{"compound": "Hf3IrAu2Al3", "space_group": "P-62m, no. 189", "system": "P = 4 GPa", "method": "r2SCAN meta-GGA", "ΔV/V [%]": -2.293}
{"compound": "ordered Sn2CTe0.5Se0.5", "space_group": "P-6m2, no. 187", "system": "P = 9 GPa", "method": "r2SCAN meta-GGA", "ΔV/V [%]": -8.505}